First-principles data

At the r²SCAN+rVV10 level, an ultrathin sheet of tetragonal GeS2 (germanium disulfide) [#137] (4 ML) shows a surface ionization potential of 5.91 eV.
At the GGA-PBE level, the (110) facet of zinc-blende Sn0.5Ge0.5 (film thickness: 6.5 Å, termination: H) shows a surface ionization potential of 4.68 eV.
At the r²SCAN+D3(BJ) level, an ultrathin sheet of trigonal Mg2H2O3 [#164] (2 ML) shows a surface ionization potential of 3.99 eV.
At the GGA-PBE level, a thin (001)-oriented layer of TiO2 (titanium dioxide) (thickness t ≈ 9 Å) shows an ionization potential of 6.31 eV.
According to GGA-PBEsol, the (001) facet of orthorhombic PbHfO3 (lead hafnate) [#62] (8.7 Å thin film) has a surface ionization potential of 5.41 eV.
At the PBE+D3(BJ) level, an ultrathin sheet of Bi2Te3 (bismuth telluride) (bilayer, 180° twist, Te above subsurface Te) (remark: doubtful) shows an ionization potential of 4.93 eV.
At the GGA-PBEsol level, the (11-20) facet of trigonal ZnSrBaAs2 [#156] (6.6 Å thin film) shows a surface ionization potential of 3.81 eV.
According to HSE06@PBE, the (010) surface of Cd4SSe3 [Cm] (6.5 Å film) has a surface ionization potential of 6.48 eV.
According to r²SCAN+rVV10, the (010) facet of monoclinic ReTaO6 [#8] has a surface ionization potential of 7.73 eV.
At the LDA level, an ultrathin sheet of MoSeTe (biaxially strained in plane by +1.5%) (remark: doubtful) shows an ionization potential of 5.21 eV.
At the r²SCAN+rVV10 level, the (100) facet of monoclinic PdCsTe [#12] shows a surface ionization potential of 2.44 eV.
According to LDA, the (100) facet of monoclinic Li2HfO3 (lithium hafnate) [#12] (4.7 Å thin film) has a surface ionization potential of 6.13 eV.